Pr2AlCrO6 [R-3] by r2SCAN -> conventional cell volume (hexagonal axes) 335.4 Å³, number of formula units Z 3
TiNb2 [Fd-3m] by TPSS -> unit cell volume 444.6 Å³, number of formula units Z 8, volume per atom 18.52 Å³